Calculated properties

* Pt$_7$Sc$_3$Si$_4$ (#12), (112) face: RPBE adsorption energy of N by RPBE 0.05 eV